Calculated properties

Task: estimate the r2SCAN+rVV10 result for Na₃La₂PuSe₆ (C2/m).
Answer: electron effective mass 20.00 mₑ

Q: What does r²SCAN give for the 99Ru Mössbauer effect in Sc₆Co₅Ru (Immm)?
A: The Ru isomer shift relative to Ru metal is 0.06 mm/s, the nuclear quadrupole coupling constant of ruthenium is 0.08 mm/s, the electric field gradient V_zz at Ru is 1.07 ×10²¹ V/m² and the Ru quadrupolar asymmetry parameter η_Q is 0.86.

Task: estimate the r²SCAN result for SrMg₂InSi (I4mm).
Answer: lightness (L*) 78, a* value 0.00, CIELAB b* 5 and C* (CIELAB color) 5

Q: What does r²SCAN give for Sr₄Ir₃C₅ (C2/m)?
A: The computed band gap is 0.0 eV.

Task: estimate the r²SCAN result for Ca₅InSi₂ (I4/mcm).
Answer: enthalpy of formation -0.6 eV/atom

Q: What does r²SCAN give for NbCo4Ga3 (R-3m)?
A: The unscreened intraband plasma energy is 3.02 eV, the lowest bare plasma energy over all polarisations is 2.51 eV, the lowest plasmon energy ħω_pl is 18.68 eV, the solar absorptivity of the opaque material is 48 %, the visible light transmittance of a 10 nm film is 19 % and the width of the hyperbolic region is 0.00 eV.

Q: What does PET-MAD-S 1.6+D3(BJ) (machine-learned potential) give for In₅AlAs₆ (P3m1) (-1.5% uniaxial strain along [1-100])?
A: The lowest Γ-point phonon frequency excluding acoustic modes (imaginary reported as negative) is 28.65 1/cm.

Q: What does r2SCAN+U give for ZnV3O8 (P21/m)?
A: The ρ_calc is 3.78 g/cm3.